Crystal  Space group  Functional  Remark  Result
Cu2SnS3 (dicopper tin trisulfide)  Cmc21  r²SCAN+SOC  The undoped crystal's own electrons and holes change the coefficient by 10 μV/K or more up to 10¹⁹ per cm³ at 300 K, up to 10²⁰ at 600 K and up to 10²⁰ at 900 K, and the second set's often at heavier doping and lower temperature too. Those values, of which some even have their sign reversed, hang on the gap, and on giving electrons and holes the same relaxation time. r2SCAN usually makes a gap too narrow. HSE06 gives these bands a gap of 0.70 eV  undoped Seebeck coefficient (300 K) -86 μV/K; undoped Seebeck coefficient (600 K) -69 μV/K; undoped Seebeck coefficient (900 K) -63 μV/K
BeZnSi2As4  I-4  r²SCAN+SOC  -  undoped Seebeck coefficient (a, 900 K) -64 μV/K; undoped Seebeck coefficient (c, 900 K) -76 μV/K
Rh3InPbS2  R-3m  r²SCAN+SOC  The undoped crystal's own electrons and holes change the coefficient by 10 μV/K or more up to 10²¹ per cm³ at 300 K, up to 10²¹ at 600 K and up to 10²¹ at 900 K, and the second set's often at heavier doping and lower temperature too. Those values, of which some even have their sign reversed, hang on the overlap, and on giving electrons and holes the same relaxation time. r2SCAN can close a real gap. HSE06 gives these bands no gap  undoped Seebeck coefficient (300 K) -15 μV/K; undoped Seebeck coefficient (600 K) -12 μV/K; undoped Seebeck coefficient (900 K) -4 μV/K
Ga7AlAs8  F-43m  r²SCAN+SOC  -  undoped Seebeck coefficient (600 K) -571 μV/K; undoped Seebeck coefficient (900 K) -360 μV/K
Ag2InGaTe4  I-42m  HSE06+SOC  -  undoped Seebeck coefficient (300 K) -472 μV/K; undoped Seebeck coefficient (600 K) -275 μV/K; undoped Seebeck coefficient (900 K) -200 μV/K
rock-salt silver fluoride  Fm-3m  HSE06+SOC  -  undoped Seebeck coefficient (900 K) -350 μV/K
CdSnSbAs  I212121  HSE06+SOC  -  undoped Seebeck coefficient (a, 300 K) -72 μV/K; undoped Seebeck coefficient (a, 600 K) -63 μV/K; undoped Seebeck coefficient (a, 900 K) -63 μV/K; undoped Seebeck coefficient (b, 300 K) -68 μV/K; undoped Seebeck coefficient (b, 600 K) -61 μV/K; undoped Seebeck coefficient (b, 900 K) -63 μV/K
InAsSe  Pnma  r²SCAN+SOC  The undoped crystal's own electrons and holes change the coefficient by 10 μV/K or more up to 10¹⁸ per cm³ at 900 K, and the second set's often at heavier doping and lower temperature too. Those values hang on the gap, and on giving electrons and holes the same relaxation time. r2SCAN usually makes a gap too narrow. HSE06 gives these bands a gap of 1.22 eV  undoped Seebeck coefficient (b, 600 K) -603 μV/K; undoped Seebeck coefficient (b, 900 K) -421 μV/K; undoped Seebeck coefficient (c, 900 K) -224 μV/K